Calculated properties

Calculations on interstitial H (H<sub>i</sub>) in Cu<sub>2</sub>BeSiS<sub>4</sub> in I-42m with r2SCAN with HSE06 band edges yield a trap level E<sub>t</sub> − E<sub>v</sub> (1+/1-) of 1.04 eV and a trap depth E<sub>c</sub> − E<sub>t</sub> (1+/1-) of 1.67 eV.

Calculations on a complex of Ca at the Al position and the Al vacancy (Ca<sub>Al</sub>–V<sub>Al</sub>) in alpha-Al<sub>2</sub>O<sub>3</sub> with r²SCAN (remark: Ca_Al–v_Al can rearrange into a lower defect) yield a trap level E<sub>t</sub> − E<sub>v</sub> (2-/3-) of 1.36 eV.

With r2SCAN with HSE06 band edges, we obtain for Mg at the In position (Mg<sub>In</sub>) in InAl<sub>3</sub>N<sub>4</sub> in Cm (remark: further charges may be stable) an acceptor ionization energy (0/1-) of 0.66 eV and a trap depth E<sub>c</sub> − E<sub>t</sub> (0/1-) of 2.84 eV.

With HSE06, we obtain for interstitial Dy in DyNbO4 in I41/a (remark: 4f levels left out) a trap level E<sub>t</sub> − E<sub>v</sub> (3+/2+) of 3.34 eV, a trap depth E<sub>c</sub> − E<sub>t</sub> (3+/2+) of 2.11 eV, a trap level E<sub>t</sub> − E<sub>v</sub> (2+/1+) of 3.71 eV and a trap depth E<sub>c</sub> − E<sub>t</sub> (2+/1+) of 1.74 eV.

Calculations on a native Mg interstitial (Mg<sub>i</sub>) in Mg<sub>3</sub>SeS<sub>2</sub> in Immm with r2SCAN with HSE06 band edges (remark: further charges may be stable) yield a trap level E<sub>t</sub> − E<sub>v</sub> (2+/1+) of 2.90 eV and a trap depth E<sub>c</sub> − E<sub>t</sub> (2+/1+) of 0.32 eV.

With DD-RSH-CAM, we obtain for the Cu vacancy (V<sub>Cu</sub>) in Cu<sub>3</sub>P<sub>4</sub>S<sub>3</sub>Br<sub>3</sub> in Pnma (8d: 0.18, 0.02, 0.47) an acceptor ionization energy (0/1-) of 1.28 eV and a trap depth E<sub>c</sub> − E<sub>t</sub> (0/1-) of 2.38 eV.

With DD-RSH-CAM, we obtain for the N vacancy (V<sub>N</sub>) in C<sub>4</sub>H<sub>2</sub>Cl<sub>2</sub>N<sub>4</sub>O<sub>2</sub> in C2/c (Wyckoff position 8f (0.15, 0.16, 0.02)) (remark: further charges may be stable) a trap level E<sub>t</sub> − E<sub>v</sub> (1+/0) of 3.47 eV, a donor ionization energy (1+/0) of 1.77 eV, an acceptor ionization energy (0/1-) of 3.83 eV and a trap depth E<sub>c</sub> − E<sub>t</sub> (0/1-) of 1.41 eV.

With HSE06, we obtain for Zr at the Bi position (Zr<sub>Bi</sub>) in Bi<sub>2</sub>O<sub>3</sub> in P2<sub>1</sub>/c (Wyckoff position 4e at (0.07, 0.13, 0.16)) (remark: further charges may be stable) a trap level E<sub>t</sub> − E<sub>v</sub> (1+/1-) of 2.93 eV and a trap depth E<sub>c</sub> − E<sub>t</sub> (1+/1-) of 0.40 eV.

Calculations on Li at the Zn position (Li<sub>Zn</sub>) in Cd<sub>3</sub>ZnTe<sub>4</sub> in I-42m with HSE06 yield an acceptor ionization energy (0/1-) of 0.06 eV and a trap depth E<sub>c</sub> − E<sub>t</sub> (0/1-) of 1.65 eV.

Calculations on the Cu vacancy (V<sub>Cu</sub>) in LaCuSe<sub>2</sub> in P2<sub>1</sub>/c with r2SCAN with HSE06 band edges yield an acceptor ionization energy (0/1-) of 0.02 eV and a trap depth E<sub>c</sub> − E<sub>t</sub> (0/1-) of 1.71 eV.

With HSE06, we obtain for a native O interstitial (O<sub>i</sub>) in Ba<sub>3</sub>Sn<sub>2</sub>O<sub>7</sub> in I4/mmm a trap level E<sub>t</sub> − E<sub>v</sub> (1+/0) of 0.81 eV, a donor ionization energy (1+/0) of 2.73 eV, a trap level E<sub>t</sub> − E<sub>v</sub> (0/2-) of 2.80 eV and a trap depth E<sub>c</sub> − E<sub>t</sub> (0/2-) of 0.74 eV.

With HSE06, we obtain for P at the S position (P<sub>S</sub>) in Ba<sub>2</sub>TiS<sub>4</sub> in P2<sub>1</sub>/m (Wyckoff position 2e at (0.63, 0.25, 0.95)) a trap level E<sub>t</sub> − E<sub>v</sub> (3+/1+) of 0.75 eV, a trap depth E<sub>c</sub> − E<sub>t</sub> (3+/1+) of 2.55 eV, a trap level E<sub>t</sub> − E<sub>v</sub> (1+/1-) of 1.67 eV and a trap depth E<sub>c</sub> − E<sub>t</sub> (1+/1-) of 1.63 eV.

Calculations on Sb on Sn's site in Nb2NiRuSn2 in I-42d with HSE06 (remark: further charges may be stable) yield a trap level E<sub>t</sub> − E<sub>v</sub> (1+/0) of 0.57 eV and a donor ionization energy (1+/0) of 0.00 eV.

Calculations on Ni at the Si position (Ni<sub>Si</sub>) in Ba<sub>2</sub>Si<sub>5</sub>N<sub>8</sub> in Pmn2<sub>1</sub> (4b site (0.25, 0.66, 0.19)) with r2SCAN with HSE06 band edges (remark: further charges may be stable) yield an acceptor ionization energy (0/1-) of 0.97 eV, a trap depth E<sub>c</sub> − E<sub>t</sub> (0/1-) of 3.16 eV, a trap level E<sub>t</sub> − E<sub>v</sub> (1-/2-) of 2.39 eV, a trap depth E<sub>c</sub> − E<sub>t</sub> (1-/2-) of 1.74 eV, a trap level E<sub>t</sub> − E<sub>v</sub> (2-/3-) of 4.01 eV and a trap depth E<sub>c</sub> − E<sub>t</sub> (2-/3-) of 0.12 eV.

Calculations on P at the Si position (P<sub>Si</sub>) in MnAlSi in I4mm with r2SCAN with HSE06 band edges (remark: further charges may be stable) yield a trap level E<sub>t</sub> − E<sub>v</sub> (1+/0) of 2.03 eV and a donor ionization energy (1+/0) of 0.01 eV.

With HSE06, we obtain for Li on Zn's site in CdZnSe2 in Pmn21 an acceptor ionization energy (0/1-) of 0.07 eV and a trap depth E<sub>c</sub> − E<sub>t</sub> (0/1-) of 1.78 eV.